Computed values

Calculations on trigonal BaAlPbH (space group P3m1) with r²SCAN+rVV10 yield a crystal density of 6.24 g/cm³, an energy relative to competing phases of -41 meV atom⁻¹ and a cohesion energy of 3.41 eV/atom. Calculations on tetragonal Pd2OCl2 (space group I4_1/amd) with r2SCAN meta-GGA yield a crystal density of 4.97 g/cm³, an energy relative to competing phases of 26 meV atom⁻¹ and a cohesion energy of 3.34 eV/atom. Calculations on LaIr2Si2 (space group I4/mmm) with r2SCAN meta-GGA yield a crystal density of 10.90 g/cm³, an energy relative to competing phases of -89 meV atom⁻¹, a cohesion energy of 6.63 eV/atom and a DOS(EF) of 0.31 per eV per atom. Calculations on monoclinic CuSe2S7 (space group C2) (no spin) with DFT (PBE) yield a crystal density of 1.99 g/cm³ and a cohesion energy of 2.99 eV/atom. Calculations on wurtzite MnSe with r²SCAN+rVV10 yield a crystal density of 4.51 g/cm³, an energy relative to competing phases of 28 meV atom⁻¹ and a cohesion energy of 3.98 eV/atom. When MnSe (Fm-3m) is measured, the density is 5.59 g/cm³ and the cohesive energy is 3.52 eV per atom (heats of formation). With DFT (PBEsol), we obtain for tetragonal Au8O3S (space group P-42m) a crystal density of 12.36 g/cm³, an average distance from each atom to its closest neighbor of 2.054 Å, a cell length a of 4.771 Å, a unit-cell parameter c of 9.778 Å and a mean radius of the first coordination shell around the gold site of 2.039 Å. With r2SCAN meta-GGA, we obtain for LuSiS (space group P4/nmm) a crystal density of 6.88 g/cm³, an energy relative to competing phases of 108 meV atom⁻¹, a cohesion energy of 5.36 eV/atom and a DOS(EF) of 0.27 per eV per atom. Calculations on trigonal BaCd2Sb2 (space group P-3m1) with r2SCAN meta-GGA yield a crystal density of 6.14 g/cm³, an energy relative to competing phases of -64 meV atom⁻¹ and a cohesion energy of 2.55 eV/atom. With r²SCAN+rVV10, we obtain for tetragonal Be(H2PO2)2 (space group I-42d) a crystal density of 0.84 g/cm³, an energy relative to competing phases of 82 meV atom⁻¹ and a cohesion energy of 4.30 eV/atom. With r2SCAN meta-GGA, we obtain for tetragonal LaPtSn (space group I4_1md) a crystal density of 9.60 g/cm³, an energy relative to competing phases of 74 meV atom⁻¹, a cohesion energy of 5.38 eV/atom and a DOS(EF) of 0.64 per eV per atom. Calculations on orthorhombic KBi2CuS4 (space group Cmc2_1) with r²SCAN+D3 yield a crystal density of 5.60 g/cm³ and an energy relative to competing phases of 5 meV atom⁻¹. With r²SCAN+rVV10, we obtain for RbCr2HTe2 (space group P4/mmm) a crystal density of 5.31 g/cm³, an energy relative to competing phases of -13 meV atom⁻¹, a cohesion energy of 3.16 eV/atom and a DOS(EF) of 0.61 per eV per atom. With r2SCAN meta-GGA, we obtain for orthorhombic BaAu (space group Pnma) a crystal density of 8.29 g/cm³, an energy relative to competing phases of -48 meV atom⁻¹, a cohesion energy of 3.52 eV/atom and a DOS(EF) of 0.64 per eV per atom. Calculations on rhombohedral CdSn3P8 (space group R-3) with DFT (PBEsol) yield a crystal density of 4.79 g/cm³ and a DOS(EF) of 0.33 per eV per atom. With r²SCAN+U+rVV10, we obtain for rhombohedral MnZrBr6 (space group R3) a crystal density of 4.33 g/cm³ and an energy relative to competing phases of -6 meV atom⁻¹. Calculations on rhombohedral RbYSe2 (space group R-3m) with r2SCAN meta-GGA yield a crystal density of 4.49 g/cm³, an energy relative to competing phases of -160 meV atom⁻¹ and a cohesion energy of 4.52 eV/atom. With r2SCAN meta-GGA, we obtain for LiDyS2 (space group P63mc) a crystal density of 4.71 g/cm³ and an energy relative to competing phases of 26 meV atom⁻¹. Calculations on orthorhombic Zr3VBe3Si3 (space group Amm2) with r2SCAN meta-GGA yield a crystal density of 4.95 g/cm³, a cohesion energy of 5.34 eV/atom and a DOS(EF) of 0.263 per eV per atom. Calculations on orthorhombic Hf2NiBe (space group Amm2) with r2SCAN meta-GGA yield a crystal density of 11.19 g/cm³, a cohesion energy of 5.57 eV/atom and a DOS(EF) of 1.048 per eV per atom. With r2SCAN meta-GGA, we obtain for hexagonal EuCuSi (space group P6_3/mmc) a crystal density of 6.47 g/cm³, an energy relative to competing phases of -14 meV atom⁻¹, a cohesion energy of 4.07 eV/atom and a DOS(EF) of 1.24 per eV per atom. With r²SCAN+rVV10, we obtain for Ag2PtBr6 (space group P312) a crystal density of 6.17 g/cm³ and a cohesion energy of 2.73 eV/atom. With r2SCAN meta-GGA, we obtain for B2 ScCd a crystal density of 5.98 g/cm³, an energy relative to competing phases of -66 meV atom⁻¹, a cohesion energy of 2.87 eV/atom and a DOS(EF) of 0.81 per eV per atom. With r2SCAN meta-GGA, we obtain for triclinic LiWO2 (space group P-1) a crystal density of 9.95 g/cm³, an energy relative to competing phases of 164 meV atom⁻¹ and a cohesion energy of 5.76 eV/atom. Calculations on TaNi6Al (space group P-6m2) with r2SCAN meta-GGA yield a crystal density of 10.12 g/cm³, an energy relative to competing phases of 57 meV atom⁻¹, a cohesion energy of 5.29 eV/atom and a DOS(EF) of 0.39 per eV per atom.